r2SCAN with HSE06 band edges predicts that Mg on Cu's site in Cu2CdGeSe4 (Pmn21) (in the growth that favours it most) has a formation energy with Fermi level at valence band top (charge +1) of -0.06 eV and a formation energy with Fermi level at valence band top (charge 0) of 0.87 eV.
r²SCAN gives GaCu<sub>4</sub>P<sub>10</sub> (R3m) a reflectance (450 nm) of 41 %, a reflectance (550 nm) of 40 %, a reflectance (633 nm) of 39 % and a reflectance (650 nm) of 38 %.
r²SCAN gives Sc<sub>6</sub>C<sub>2</sub>Se<sub>3</sub>S (C2/m) a reflectance (450 nm) of 34 %, a reflectance (550 nm) of 35 %, a reflectance (633 nm) of 29 % and a reflectance (650 nm) of 28 %.
r²SCAN predicts that CaBiS2Br (C2/m) (+3% biaxial strain in the (010) plane, other dimensions held) has an energy relative to the unstrained cell of 9.371 meV/atom and a mean in-plane stress, positive in tension of 1.618 GPa.
r²SCAN predicts that InCa<sub>2</sub>SbN (P4/mmm) has an absorption of a small sphere in water (400 to 700 nm) of 12 μm²/μm³ and an absorption of a small sphere in water (700 to 1350 nm) of 8.0 μm²/μm³.
SevenNet-0 (machine-learned potential) predicts that Ir<sub>12</sub>FeMn<sub>3</sub> (Im-3m) has a shear modulus (Hill average) of 70.98 GPa, a Young's modulus (Hill average) of 196.1 GPa, a highest zone-centre vibration of the computed cell of 200.9 cm⁻¹, a Poisson's ratio (Hill average) of 0.382, a longitudinal speed of sound in a polycrystal of 4.433 km/s and a transverse speed of sound in a polycrystal of 1.940 km/s.
SevenNet-l3i5 (machine-learned potential) predicts that Sc2Se3 (Pnma) has a shear modulus (Hill average) of 26.62 GPa, a Young's modulus (Hill average) of 70.84 GPa, a Poisson's ratio (Hill average) of 0.330, a longitudinal speed of sound in a polycrystal of 4.588 km/s, a transverse speed of sound in a polycrystal of 2.309 km/s and an elastic Debye temperature of 276.2 K.
r2SCAN+U predicts that Pu<sub>4</sub>Cl<sub>5</sub>F<sub>4</sub> (I4/m) has a magnetisation of 1.04 T and a spin polarisation at Fermi level of 100 %.
r2SCAN+rVV10 predicts that Nb(110) on NiGe(210) (MnP structure) (remark: this method failed its lab check) has a work of separation of 3.43 J/m², a work of adhesion (at most twice the metal's surface energy) of 3.43 J/m² and a contact angle of 67 degrees.
r²SCAN gives amorphous Co<sub>74</sub>Cr<sub>5</sub>B<sub>21</sub> (at.%) (remark: a learned potential made the glass) a density of 8.209 g/cm³, a mean coordination of 12.31, a mean bond length of 2.410 Å and a formation energy of 0.045 eV/atom.
r²SCAN predicts that Ca5ZnGa4 (P4/mmm) has an interband ε2 (3 eV) of 7.6 and an interband ε2 (5 eV) of 4.7.
r2SCAN+rVV10 predicts that AuRbCsCl (R3m) has a field gradient Vzz (Cs) of -2.89 ×10²¹ V/m², a field gradient's asymmetry (Cs) of 0.00, a quadrupole coupling size (Cs) of 0.240 MHz, a highest NQR line (Cs) of 0.051 MHz, a field gradient Vzz (Rb) of 0.56 ×10²¹ V/m² and a field gradient's asymmetry (Rb) of 0.00.
r²SCAN predicts that FeAsSe (P21) has an electron effective mass of 3.90 m_e.
r²SCAN gives Co<sub>4</sub>Y<sub>3</sub>Ge<sub>4</sub> (Immm) a volume of 17.2 Å³/atom.
r2SCAN+rVV10 predicts that RhSiSe (P2<sub>1</sub>/c) (metal: Al, role: anode) has a mean voltage with Al down to 0.05 V of 0.23 V, a capacity for Al down to 0.05 V of 1340 mAh/g and a change of volume with Al down to 0.05 V of 141 %.
r2SCAN+rVV10 predicts that Pu<sub>2</sub>NaTe<sub>3</sub> (Immm) has a magnetic moment of 1.83 μB/atom.